Task: estimate the DFT (r2SCAN) result for Ca$_3$MgZn$_8$ (space group No. 160).
Answer: mean atoms-in-molecules (AIM) charge on Ca 1.29 e, mean atoms-in-molecules (AIM) charge on Mg 1.43 e and mean atoms-in-molecules (AIM) charge on Zn -0.66 e

Task: estimate the DFT (r2SCAN) result for Au$_2$CuLa$_2$ (space group No. 12).
Answer: mean atoms-in-molecules (AIM) charge on La 1.52 e, mean atoms-in-molecules (AIM) charge on Cu -0.39 e and mean atoms-in-molecules (AIM) charge on Au -1.32 e